Simulation summary

According to r2SCAN+rVV10, AgBaPoF (No. 129) has an electron mass (in the ab plane) of 0.20 m_e and an electron mass (along c) of 0.33 m_e.
According to r2SCAN, ReBa$_2$RbO$_6$ (No. 14) has an electron mass (at 8° from the normal to the bc plane) of 1.1 m_e, an electron mass (along b) of 1.3 m_e and an electron mass (at 8° from c) of 2.4 m_e.
At the r2SCAN+rVV10 level, PuAgLi$_2$Cl$_8$ (No. 2) shows an electron mass (at 4° from [1−10]) of 3.8 m_e and an electron mass (at 3° from c) of 4.5 m_e.
At the r2SCAN+rVV10 level, ScTl$_4$Cl$_7$ (No. 12) shows an electron mass (along b) of 1.2 m_e and an electron mass (along c) of 15 m_e.
According to r2SCAN+rVV10, C$_{10}$H$_3$Br$_2$Cl$_2$IN$_2$ (No. 1) has an electron mass (at 9° from the normal to the ab plane) of 10 m_e, an electron mass (at 13° from [1−10]) of 13 m_e and an electron mass (at 10° from [110]) of 17 m_e.
According to r2SCAN+U+rVV10, Ni(OH)2 (P-3m1) has an electron mass (in the ab plane) of 0.40 m_e and an electron mass (along c) of 0.47 m_e.
At the r2SCAN level, CsBS$_3$O$_{11}$ (No. 14) shows an electron mass (at 4° from the normal to the ab plane) of 0.76 m_e, an electron mass (along b) of 0.82 m_e and an electron mass (at 4° from a) of 0.84 m_e.
At the r2SCAN level, Ta$_2$O$_{14}$S$_3$ (No. 33) shows an electron mass (along a) of 2.1 m_e and an electron mass (along b) of 18 m_e.
At the r2SCAN+rVV10 level, GaSe (gallium selenide) (No. 12) shows an electron mass (along b) of 0.18 m_e, an electron mass (at 10° from the normal to the bc plane) of 0.24 m_e and an electron mass (at 10° from c) of 0.40 m_e. When GaSe (hexagonal, P63/mmc) is measured, the electron mass is 0.5 m_e (in the basal plane).
At the r2SCAN+rVV10 level, TiTeSe4 (P2/m) shows an electron mass (along b) of 0.41 m_e, an electron mass (at 3° from c) of 0.82 m_e and an electron mass (at 3° from the normal to the bc plane) of 13 m_e.
According to r2SCAN+U, LaFe2SnO6 (P1) has an electron mass (at 8° from [1−10]) of 0.98 m_e, an electron mass (at 8° from [110]) of 0.99 m_e and an electron mass (normal to the ab plane) of 7.1 m_e.
According to r2SCAN+rVV10, C$_{12}$H$_{19}$BiN$_2$O$_4$S (No. 7) has an electron mass (at 17° from c) of 3.8 m_e, an electron mass (at 17° from the normal to the bc plane) of 7.4 m_e and an electron mass (along b) of 12 m_e.
At the r2SCAN+rVV10 level, Bi$_2$Ag$_3$Fr$_3$ (No. 166) shows an electron mass (in the ab plane) of 0.23 m_e and an electron mass (along c) of 0.18 m_e.
At the r2SCAN level, NbBa$_2$O$_3$N (No. 63) shows an electron mass (along c) of 0.17 m_e and an electron mass (along b) of 0.30 m_e.
At the r2SCAN+rVV10 level, C$_{13}$H$_{11}$Cl$_2$N (No. 2) shows an electron mass (at 6° from b) of 5.4 m_e and an electron mass (at 20° from a) of 17 m_e.
At the r2SCAN level, ZnSr$_2$O$_3$ (No. 15) shows an electron mass (along b) of 0.37 m_e, an electron mass (at 17° from the normal to the bc plane) of 0.37 m_e and an electron mass (at 17° from c) of 0.43 m_e.
At the r2SCAN level, Os$_2$VNbLi$_2$Ge$_2$ (No. 115) shows an electron mass (in the ab plane) of 0.60 m_e and an electron mass (along c) of 0.56 m_e.
At the r2SCAN+U level, Li2CoBr4 (P2/m) shows an electron mass (along b) of 12 m_e.
According to r2SCAN, CrBa$_2$H$_7$ (No. 15) has an electron mass (at 7° from the normal to the bc plane) of 5.9 m_e, an electron mass (at 7° from c) of 11 m_e and an electron mass (along b) of 11 m_e.
At the r2SCAN+rVV10 level, K2Ag2GeSe4 (Fddd) shows an electron mass (along c) of 0.19 m_e, an electron mass (along b) of 0.23 m_e and an electron mass (along a) of 0.32 m_e.
According to r2SCAN, CuAg$_3$O$_2$ (No. 166) has an electron mass (in the ab plane) of 1.1 m_e and an electron mass (along c) of 0.95 m_e.
At the r2SCAN level, NaK$_2$AsO$_4$ (No. 11) shows an electron mass (at 12° from a) of 0.46 m_e, an electron mass (along b) of 0.49 m_e and an electron mass (at 12° from the normal to the ab plane) of 0.50 m_e.
At the r2SCAN+rVV10 level, BaGeP$_2$ (No. 15) shows an electron mass (at 3° from the normal to the ab plane) of 0.84 m_e and an electron mass (across that direction) of 0.34 m_e.
At the r2SCAN+rVV10 level, TlLuTe2 (R-3m) shows an electron mass (in the ab plane) of 0.34 m_e and an electron mass (along c) of 1.9 m_e.